Calculated properties

ZnInY₄ (P4/mmm) / WC / unit cell volume 157.3 Å³ / number of atoms in the cell 6
In₅PSb₄ (Cmmm) / DFT-PBEsol / unit cell volume 514.8 Å³ / number of formula units Z 2
Ir₃LuB₂ (P6/mmm) / optB88-vdW / unit cell volume 80.95 Å³ / number of formula units Z 1 / volume per atom 13.49 Å³
CoMn₂ (C2/m) / DFT (r2SCAN) / unit cell volume (12 atoms) 150.6 Å³
Pt₁₀Sr₂H (Cmm2) / DFT (r2SCAN) / unit cell volume 457.1 Å³ / number of formula units Z 2
Mg₄AsBr₃Cl₂ (P6̄2m) / DFT-PBEsol / unit cell volume (10 atoms) 263.2 Å³ / volume per atom 26.32 Å³
CdHgTe2 (R3m) / PBEsol+D3(BJ) / unit cell volume (hexagonal axes, 24 atoms) 803.2 Å³
Ni₃Pd₄Mn (I4/mmm) / PET-OMat-S (machine-learned potential) / unit cell volume 216.9 Å³ / number of atoms in the cell 16
Lu₂CH₂ (I4̄m2) / PET-OMAD-S (machine-learned potential) / unit cell volume (10 atoms) 190.2 Å³ / volume per atom 19.02 Å³
Pd₁₃Zr₇ (C2/m) / BEEF-vdW / unit cell volume 717.2 Å³ / number of formula units Z 2
rock-salt TaC (Fm-3m) / DFT-PBE / unit cell volume (Z = 4) 89.63 Å³
wurtzite MgO (P6₃mc) / DFT-PBEsol / unit cell volume (Z = 2) 47.33 Å³
antiperovskite SnCa₃O / optB88-vdW / unit cell volume 111.6 Å³ / number of formula units Z 1
Ga₃Ti₅ (P6₃/mcm) / DFT-PBE / unit cell volume (Z = 2) 266.4 Å³
InNaGeSe₄ (I222) / r2SCAN+rVV10 / unit cell volume 390.0 Å³ / number of formula units Z 2
Cs₂GeTe₃ (C2/m) / r2SCAN+rVV10 / unit cell volume (Z = 4) 1061 Å³ / volume per atom 44.22 Å³